Simulation summary

stannite Cu2ZnGeSe4 [I-42m] by rVV10 → volume of the unit cell (Z = 2) 369.4 Å³, volume per atom 23.09 Å³
rhombohedral K2CoTe3O12 [R-3m] by r2SCAN+U → volume of the unit cell (hexagonal axes, 54 atoms) 738.2 Å³, volume per atom 13.67 Å³
tetragonal ordered Zr0.25Ti0.75N [P4/mmm] by DFT (PBEsol) → volume of the unit cell 80.38 Å³, number of atoms in the cell 8
tetragonal CsNaO [P4/nmm] by SevenNet-l3i5+D3(BJ) (machine-learned potential) → volume of the unit cell (Z = 2) 128.2 Å³
rhombohedral ordered Mg0.5Hg0.5S [R3m] by PBEsol+D3(BJ) → volume of the unit cell (hexagonal axes) 282.8 Å³, number of atoms in the cell 12
monoclinic GaSeCl [P21/m] by r2SCAN+D4 → volume of the unit cell (Z = 2) 157.3 Å³
orthorhombic VW2TaO8 [Cmm2] by DFT (PBEsol) → volume of the unit cell 261.4 Å³, number of atoms in the cell 24
tetragonal Sc4ZrNi5 [P4/mmm] by DFT (PBEsol) → volume of the unit cell 153.8 Å³, number of formula units Z 1, volume per atom 15.38 Å³
copper (Cu) by DFT (r2SCAN) → volume of the unit cell (4 atoms) 46.34 Å³
cubic ScCd2Zn [Fm-3m] by PET-MAD-S 1.6 (machine-learned potential) → volume of the unit cell 303.3 Å³, number of atoms in the cell 16
rhombohedral NaBiSeTe [R3m] by DFT (PBEsol) → volume of the unit cell (hexagonal axes) 353.6 Å³, number of atoms in the cell 12
rhombohedral trilithium hexafluoroaluminate (Li3AlF6) [R3] by DFT (PBEsol) → volume of the unit cell (hexagonal axes, Z = 3) 280.2 Å³
tetragonal Ti2W2AgCu5 [P4mm] by PET-OMat-S (machine-learned potential) → volume of the unit cell 144.4 Å³, number of atoms in the cell 10
Bi2Cu9Ti12O36 [P-3] by r2SCAN+U → volume of the unit cell (59 atoms) 612.4 Å³, volume per atom 10.38 Å³
trigonal Fr3Ce(PO4)2 [P-3m1] by r2SCAN+U → volume of the unit cell 270.8 Å³, number of atoms in the cell 14
hexagonal CsNbTe3 [P63/mmc] by r2SCAN+rVV10 → volume of the unit cell (10 atoms) 355.3 Å³, volume per atom 35.53 Å³
orthorhombic AgCd2GaO4 [Fmm2] by DFT (PBEsol) → volume of the unit cell (32 atoms) 473.2 Å³
tetragonal ZrB4 [P4/mbm] by DFT (r2SCAN) → volume of the unit cell (20 atoms) 187.4 Å³, volume per atom 9.370 Å³
orthorhombic Cs2CuVTe4 [Fddd] by r2SCAN+rVV10 → volume of the unit cell (64 atoms) 2384 Å³
monoclinic ordered PbSe0.2Te0.8 [C2/m] by DFT (r2SCAN) → volume of the unit cell 674.6 Å³, number of atoms in the cell 20
hexagonal YNiSb [P63/mmc] by DFT (r2SCAN) → volume of the unit cell (Z = 2) 126.4 Å³, volume per atom 21.07 Å³
monoclinic vanadyl arsenate (VO(AsO4)) [C2/c] by r2SCAN+rVV10 → volume of the unit cell (28 atoms) 369.9 Å³
AgSbS2 [P4mm] by DFT (PBEsol) → volume of the unit cell 84.39 Å³, number of formula units Z 1, volume per atom 21.10 Å³
9R-zinc(II) sulfide [R3m] by hybrid DFT (HSE06) → volume of the unit cell (hexagonal axes) 359.5 Å³, number of formula units Z 9, volume per atom 19.97 Å³
hexagonal V2WGaB5 [P-6m2] by DFT (PBE) → volume of the unit cell (18 atoms) 171.9 Å³
tetragonal Ca2La2Ir8As7P [I4mm] by DFT (PBEsol) → volume of the unit cell 744.7 Å³, number of formula units Z 2
orthorhombic Mn2Os2O9 [Fdd2] by PBE+U → volume of the unit cell 1359 Å³, number of formula units Z 8
tetragonal Ba2La8Al2O3Te2 [I4/mmm] by r2SCAN+rVV10 → volume of the unit cell 943.2 Å³, number of formula units Z 2
Na2Ga2SeTe3 [C2] by DFT (r2SCAN) → volume of the unit cell 508.7 Å³, number of formula units Z 2
hcp cobalt by HSE06+D3 → volume of the unit cell 22.66 Å³, number of atoms in the cell 2, volume per atom 11.33 Å³
D019 yttrium trialuminide [P63/mmc] by PBE0 → volume of the unit cell (8 atoms) 156.8 Å³
tetragonal Hf2NbIn [P4/mmm] by DFT (r2SCAN) → volume of the unit cell (Z = 1) 83.56 Å³